compound & symmetry & case & method & remark & result \\
\hline
Pnma TiSi(110)/P6$_{3}$/mmc K$_{3}$Sb(10$\bar{1}$1) stack & - & - & r²SCAN+rVV10 & this method failed a lab check: work of separation & work of separation per unit area 0.82 J/m² \\
trigonal Cu$_{6}$AsP$_{2}$ & No. 164 & - & r²SCAN+rVV10 & - & calculated bandgap 0.00 eV \\
monoclinic TlRhF$_{4}$ & No. 15 & - & r²SCAN & - & bulk modulus divided by modulus of rigidity 2.45; longitudinal speed of sound 3.24 km s⁻¹; shear sound velocity 1.67 km s⁻¹; average acoustic velocity 1.87 km s⁻¹; Debye characteristic temperature 226 K; minimum lattice thermal conductivity κ$_{min}$ 0.61 W/mK \\
Cr2AlC MAX phase & P63/mmc & dilute Pd solute & r²SCAN & it replaces Al; with a chemical potential of -0.51 eV for the replaced atom & impurity solution energy relative to its pure element -0.14 eV \\
monoclinic Ba$_{3}$CuTi$_{2}$O$_{8}$ & No. 12 & - & HSE & - & calculated direct band gap 3.94 eV \\
rhombohedral Tl$_{2}$Mn$_{3}$F$_{8}$ & No. 166 & - & r²SCAN+U & - & B$_{0}$ 36 GPa \\
hexagonal Hf$_{6}$Sn$_{2}$As & No. 189 & - & r²SCAN & - & closest Hf–As contact distance 2.68 Å; closest Hf–Sn contact distance 2.89 Å \\
tetragonal Zr$_{6}$C$_{2}$N & No. 136 & - & r²SCAN & - & zz component of the C electric-field-gradient tensor in its principal axis system 0.55 ×10²¹ V/m²; η of the EFG at C 0.28; zz component of the N electric-field-gradient tensor in its principal axis system -0.46 ×10²¹ V/m²; η of the EFG at N 0.49; modulus of the nitrogen nuclear quadrupole coupling e²Qq/h 0.230 MHz; highest nuclear quadrupole resonance frequency of nitrogen 0.200 MHz \\
Nb2Mn3Al & P63/mmc & - & r²SCAN+rVV10 & - & calculated bandgap 0.00 eV \\
orthorhombic Bi$_{2}$NiSbO$_{8}$ & No. 65 & - & r²SCAN+U & - & modulus of the nickel nuclear quadrupole coupling e²Qq/h 23.9 MHz; highest nuclear quadrupole resonance frequency of nickel 12.2 MHz; zz component of the Sb electric-field-gradient tensor in its principal axis system -7.74 ×10²¹ V/m²; η of the EFG at Sb 0.35; modulus of the antimony nuclear quadrupole coupling e²Qq/h 102 MHz; highest nuclear quadrupole resonance frequency of antimony 29.8 MHz \\
tetragonal BaSc$_{2}$SnO$_{6}$ & No. 123 & - & r²SCAN & - & electronic DOS in a window of about ±0.2 eV centered on the Fermi energy 0.602 states/eV per atom \\
cubic Ba$_{2}$MgTeO$_{6}$ & No. 225 & - & GGA-PBEsol & doubtful & Tr(κ$_{L}$)/3 at room temperature 6.805 W/mK; isotropic average of the lattice thermal conductivity tensor at room temperature in the absence of isotopic disorder 6.865 W/mK \\
monoclinic CoPt$_{2}$Ni & No. 12 & - & r²SCAN & - & net magnetic moment μ 0.83 μB per atom \\
Cmcm LaRh(010)/Fm$\bar{3}$m NiSi$_{2}$(110) stack & - & - & r²SCAN+rVV10 & - & work of separation per unit area 2.28 J/m²; d$_{min}$ (film–substrate) 2.46 Å; contact potential difference V$_{CPD}$ -2.04 eV \\
orthorhombic Mg$_{3}$MoN$_{4}$ & No. 31 & V$_{N}^{0}$ defect, Wyckoff 2a, (x, y, z) = (0, 0.83, 0.14), N-rich chemical potentials & r²SCAN & - & energy of formation with atoms fixed at their unrelaxed positions 3.89 eV; change in total magnetic moment 1 μ_B \\
tetragonal ordered YSb$_{0.8}$P$_{0.2}$ & No. 139 & - & r²SCAN+rVV10 & - & volume 28.2 Å^3/atom \\